Simulation summary

## AsCe₂O₂ (P-3m1, trigonal)
r2SCAN results
formation energy per atom: -2.97 eV/atom

## AuCu₂PS₄ (I-42m, tetragonal)
r2SCAN results
remark: has imaginary modes; without LO-TO splitting
top zone-centre optical mode: 464 cm-1

## BaSb2 (P21/m)
r2SCAN + spin-orbit coupling results
remark: The undoped crystal's own electrons and holes change the coefficient by 10 μV/K or more up to 10²⁰ per cm³ at 300 K, up to 10²⁰ at 600 K and up to 10²⁰ at 900 K, and the second set's often at heavier doping and lower temperature too. Those values, of which some even have their sign reversed, hang on the overlap, and on giving electrons and holes the same relaxation time. r2SCAN can close a real gap
intrinsic electrical conductivity divided by the relaxation time at 300 K: 11 ×10¹⁸ per Ω m s
intrinsic electrical conductivity divided by the relaxation time at 600 K: 15 ×10¹⁸ per Ω m s
intrinsic electrical conductivity divided by the relaxation time at 900 K: 21 ×10¹⁸ per Ω m s

## Ni₉TaY₂ (P4/mmm, tetragonal)
r2SCAN results
spectral reflectance R(λ) at 450 nm: 61 %
spectral reflectance R(λ) at 550 nm: 60 %
spectral reflectance R(λ) at 633 nm: 64 %
spectral reflectance R(λ) at 650 nm: 64 %

## Li4MgCd3 (P-4m2)
r2SCAN results
imaginary part of the dielectric constant due to interband transitions at 0.5 eV: 55
imaginary part of the dielectric constant due to interband transitions at 0.75 eV: 31
imaginary part of the dielectric constant due to interband transitions at 1 eV: 13
imaginary part of the dielectric constant due to interband transitions at 1.25 eV: 6.0
imaginary part of the dielectric constant due to interband transitions at 1.5 eV: 3.5
imaginary part of the dielectric constant due to interband transitions at 2 eV: 1.6

## ordered Mg₀.₅Zn₀.₅Se (I-42d, tetragonal)
r2SCAN+rVV10 results
pressure derivative of the band gap: 76.6 meV/GPa
calculated derivative of the band gap with respect to ln V: -4.49 eV
calculated aV (lowest direct gap): -4.49 eV
bulk modulus: 58.6 GPa

## FMoTe₃Ti (P3m1, trigonal)
r2SCAN+rVV10 results
E above hull: 229 meV atom⁻¹
cohesive energy: 4.22 eV/atom
ρ: 6.72 g/cm^3
DFT+SOC formation energy: -0.989 eV/atom

## CrP₂Se₆ (R3, rhombohedral), +3% biaxial strain in the (0001) plane, other dimensions held
PBEsol+DMFT results
largest persistent d-electron local moment in the paramagnet: 2.818 μ_B
maximum equal-time d-shell moment: 3.171 μ_B

## CrMnRhGa (F-43m)
r2SCAN results
unscreened Drude plasma frequency ħω_p: 4.18 eV
lowest plasmon frequency: 15.06 eV
absorptance averaged over the solar spectrum in the opaque limit: 50 %
visible transmittance T_vis at a film thickness of 10 nm: 27 %
average interband dielectric loss factor ε″ over the 800–2500 nm band: 17

## Mg4NiPt5 (P4/mmm)
r2SCAN results
site-resolved magnetic moment (Ni): 1.04 μ_B

## La4SiO2 (Cmcm)
r2SCAN results
formation energy per atom: -1.96 eV/atom

## MgNa₂O₄Rh (P2/m, monoclinic)
r2SCAN results
total magnetic moment per atom: 0.12 μB per atom

## Ba₂O₄V (P2₁/c, monoclinic)
r2SCAN+U results
constant-volume specific heat capacity at 298 K: 0.373 J g⁻¹ K⁻¹

## LaPt₉Sr₂ (R-3m, rhombohedral)
r2SCAN results
energy width ΔE of the hyperbolic window: 0.00 eV
average interband dielectric loss factor ε″ over the 800–2500 nm band: 42

## Fe₃IrLa₄Si₄ (P-4m2, tetragonal)
r2SCAN results
formation energy per atom: -0.60 eV/atom

## LiNbO3-type lithium tantalate, -1.6% biaxial strain in the (10-10) plane
r2SCAN results
calculated band gap Eg: 4.38 eV
lab value: unstrained LiTaO3 (R3c): band gap 4.7 eV

## BiCaCr₂O₆ (Pmn2₁, orthorhombic)
r2SCAN+U results
EFG tensor eigenvalue Vzz for Ca: -2.34 ×10²¹ V/m²
quadrupole asymmetry parameter for calcium: 0.12
magnitude of CQ(Ca): 2.31 MHz
highest Ca NQR frequency: 0.494 MHz
EFG tensor eigenvalue Vzz for Bi: -14.1 ×10²¹ V/m²
quadrupole asymmetry parameter for bismuth: 0.20

## gallium nitride, O_N–Nᵢ center
HSE06 results
remark: O_N–N_i(-2) has rearranged away from the named sites
(0/2−) CTL above the VBM: 2.81 eV
(0/2−) CTL below the CBM: 0.38 eV

## ordered Hf₀.₅Zr₄.₅Al (P4/mmm, tetragonal)
r2SCAN results
EFG tensor eigenvalue Vzz for Hf: -9.24 ×10²¹ V/m²
quadrupole asymmetry parameter for hafnium: 0.00
magnitude of CQ(Hf): 753 MHz
highest Hf NQR frequency: 161 MHz
EFG tensor eigenvalue Vzz for Al: 0.35 ×10²¹ V/m²
quadrupole asymmetry parameter for aluminum: 0.00

## As₃PtSr₂ (Fmmm, orthorhombic)
r2SCAN+rVV10 results
real part ε1 of the complex permittivity for 633 nm light: 12
imaginary part of the relative permittivity at 633 nm: 12

## Al₃AsNP (Imm2, orthorhombic), at 10 GPa
r2SCAN0 results
calculated band gap Eg: 2.37 eV

## Ag₁₂Al₅Ba₂ (R-3m, rhombohedral)
r2SCAN results
barium 5p occupation number per atom: 6.0
centroid of the occupied Ba 5p PDOS (EF = 0): -13.67 eV
silver 4d occupation number per atom: 9.8
centroid of the occupied Ag 4d PDOS (EF = 0): -5.12 eV
aluminum 3p occupation number per atom: 2.7
centroid of the occupied Al 3p PDOS (EF = 0): -3.26 eV

## AlO₆ScY₂ (P2₁/c, monoclinic)
r2SCAN shifted to the HSE06 gap results
long-wavelength index of refraction: 1.95
high-frequency dielectric constant: 3.82
index of refraction at 589 nm: 1.98
Δn (long-wavelength limit): 0.036
optical anisotropy Δn (589 nm): 0.038
reciprocal dispersive power: 50

## Li_i at the Si₀.₅Ge₀.₅/Si(001) heterointerface, 1.69×10¹⁴ per cm²
HSE06 results
remark: the alloy is an ordered stand-in
energy of segregation from the silicon interior to the interface: -0.06 eV
segregation energy E_seg from the Si₀.₅Ge₀.₅ interior: 0.00 eV
solute partitioning energy from silicon into Si₀.₅Ge₀.₅: -0.06 eV